Computed values

formula; space group; functional; remark; result
CsSe₄TmZr; P1̄, no. 2; r2SCAN+rVV10; -; "volume of the unit cell 465.1 Å³; number of atoms in the cell 14"
NaSi; C2/c; DFT (PBE); -; volume of the unit cell (32 atoms) 776.0 Å³
BaO₆TiW; P6₃22, no. 182; DFT (r2SCAN); -; volume of the unit cell (18 atoms) 266.6 Å³
MoN₆Nb₅; P6̄2m, no. 189; DFT (PBEsol); -; "volume of the unit cell 124.0 Å³; number of atoms in the cell 12"
MoPt2-type VPt2; Immm; DFT (r2SCAN); -; "volume of the unit cell 86.43 Å³; number of atoms in the cell 6"
CoIr₂Zn; P4mm, no. 99; DFT (r2SCAN); doubtful; "volume of the unit cell 52.74 Å³; number of atoms in the cell 4"
ZnSnP2; P-4m2; PET-OMat-S (machine-learned potential); -; "volume of the unit cell 92.75 Å³; number of atoms in the cell 4; volume per atom 23.19 Å³"
diindium pentatelluride (In₂Te₅); I4/m, no. 87; DFT (PBEsol); -; "volume of the unit cell (Z = 2) 464.8 Å³; volume per atom 33.20 Å³"
Nb2MnIr2NiAl2; P-4m2; DFT (PBEsol); -; "volume of the unit cell 112.0 Å³; number of atoms in the cell 8; volume per atom 14.00 Å³"
boric oxide (B₂O₃); Cm, no. 8; hybrid DFT (HSE06); -; "volume of the unit cell (Z = 14) 864.5 Å³; volume per atom 12.35 Å³"
CuSn₃Sr₂; Fmmm, no. 69; DFT (r2SCAN); -; volume of the unit cell (48 atoms) 1425 Å³
CaLa₂Os; Pnma, no. 62; DFT (r2SCAN); -; "volume of the unit cell 490.9 Å³; number of atoms in the cell 16"
Mg4TaN4; P-1; DFT (r2SCAN); -; "volume of the unit cell 425.9 Å³; number of atoms in the cell 36"
CdLi₂Pd; Fm3̄m, no. 225; DFT (r2SCAN); -; "volume of the unit cell 239.0 Å³; number of formula units Z 4"
Fe2Pd3CuC; Fd-3m; DFT (PBE); -; volume of the unit cell (Z = 16) 1432 Å³
Bi₂OSr₃; Pbam, no. 55; DFT (r2SCAN); -; volume of the unit cell (24 atoms) 744.7 Å³
1T-HfS2; P-3m1; optB88-vdW; -; "volume of the unit cell 66.56 Å³; number of atoms in the cell 3"
Cd₃MgO₄; Pm, no. 6; SevenNet-l3i5+D3(BJ) (machine-learned potential); -; "volume of the unit cell 123.5 Å³; number of formula units Z 1"
Nb₅Pt; Cmmm, no. 65; DFT (PBEsol); -; "volume of the unit cell 203.2 Å³; number of atoms in the cell 12; volume per atom 16.93 Å³"
B1 lanthanum mononitride; -; PBEsol+SOC; -; "volume of the unit cell 144.4 Å³; number of formula units Z 4; volume per atom 18.05 Å³"
ZnH4C4O4; C2/c; r2SCAN+rVV10; -; "volume of the unit cell 488.8 Å³; number of formula units Z 4"
selenium(IV) oxide (SeO₂); Fdd2, no. 43; PET-OMAD-S (machine-learned potential); -; "volume of the unit cell 333.5 Å³; number of formula units Z 8"
LaNa₃Se₆Y₂; C2/m, no. 12; r2SCAN+rVV10; -; "volume of the unit cell 627.1 Å³; number of formula units Z 2; volume per atom 26.13 Å³"
copper germanium telluride (Cu₂GeTe₃); P31m, no. 157; DFT (PBEsol); -; volume of the unit cell (12 atoms) 316.0 Å³
Ba₂MoO₆Pb; Cmc2₁, no. 36; DFT (r2SCAN); -; "volume of the unit cell 848.8 Å³; number of atoms in the cell 40; volume per atom 21.22 Å³"
vacancy-ordered double perovskite rubidium hexabromostannate(IV); Fm3̄m, no. 225; DFT (r2SCAN); -; volume of the unit cell (Z = 4) 1245 Å³
titanium(IV) pyrophosphate (TiP₂O₇); P2₁, no. 4; DFT (r2SCAN); -; "volume of the unit cell (Z = 2) 262.0 Å³; volume per atom 13.10 Å³"
AlC₂GaMo₄; P6̄m2, no. 187; DFT (r2SCAN); -; "volume of the unit cell 105.8 Å³; number of atoms in the cell 8; volume per atom 13.23 Å³"
Zr3S; P6322; r2SCAN+rVV10; -; "volume of the unit cell 173.0 Å³; number of atoms in the cell 8"
Co₃Ta₂; Fdd2, no. 43; PET-OMat-S (machine-learned potential); -; "volume of the unit cell (40 atoms) 537.5 Å³; volume per atom 13.44 Å³"
indium(II) sulfide (InS); Fm3̄m, no. 225; r2SCAN+D3(BJ); -; volume of the unit cell (8 atoms) 176.2 Å³
Pb2SnS2Se; I4/mmm; SCAN; -; "volume of the unit cell 317.8 Å³; number of formula units Z 2"